Task: estimate the r²SCAN result for Ti3B2 (P4/mbm).
Answer: magnetic moment 0.00 μ_B/atom